According to rVV10, vacancy-ordered double perovskite Rb2SnBr6 in Fm-3m has a unit cell volume (Z = 4) of 1215 Å³ and a volume per atom of 33.75 Å³.